barite-type TlO4Cl / HSE06 hybrid DFT / volume of the conventional unit cell: 433.2 Å³ / number of formula units Z: 4
HfGe2TiO8 (I-4) / DFT (PBEsol) / volume of the unit cell: 236.2 Å³ / number of atoms in the cell: 24
Mg2PbPBr3 (P4/mmm, #123) / PBE+D3 / cell volume: 189.7 Å³ / number of formula units Z: 1
Lu8Te (P-62m, #189) / r2SCAN meta-GGA / volume of the conventional unit cell: 256.0 Å³ / number of atoms in the cell: 9
Mn5HgS4Se2 (P3m1, #156) / HSE06 hybrid DFT / unit cell volume (Z = 1): 294.2 Å³
Ti3CN2 (Immm, #71) / GFN1-xTB (tight binding) / volume of the unit cell: 113.0 Å³ / number of formula units Z: 2
TiSnS2 (R-3m, #166) / r2SCAN meta-GGA / volume of the unit cell (hexagonal axes): 254.5 Å³ / number of formula units Z: 3 / volume per atom: 21.21 Å³
Ba3LaZn4 (P4/mmm, #123) / r2SCAN meta-GGA / conventional cell volume: 254.0 Å³ / number of atoms in the cell: 8
NaNpO2(OH)2 (P2_12_12_1, #19) / r2SCAN meta-GGA / unit cell volume (32 atoms): 359.0 Å³
W4Mn3 (R-3m, #166) / r2SCAN+rVV10 (remark: doubtful) / volume of the unit cell (hexagonal axes): 305.3 Å³ / number of atoms in the cell: 21
La2Fe2Al2C (C2/m) / r2SCAN meta-GGA / unit cell volume: 266.9 Å³ / number of formula units Z: 2 / volume per atom: 19.06 Å³
C14H18Br2At2N2 (P-1, #2) / DFT (PBEsol) (remark: doubtful: the cell isn't fully relaxed) / cell volume (Z = 1): 503.7 Å³
CaPdIn4 (Cmcm) / r2SCAN meta-GGA / conventional cell volume: 567.1 Å³ / number of formula units Z: 4
CsLu7S11 (Cmce) / B3LYP / cell volume V: 4048 Å³ / number of formula units Z: 8
Ir2Pd (P-3m1, #164) / DFT-LDA / cell volume (Z = 2): 83.52 Å³
CaAg2F4 (Cmmm, #65) / r2SCAN meta-GGA / volume of the conventional unit cell: 239.4 Å³ / number of atoms in the cell: 14 / volume per atom: 17.10 Å³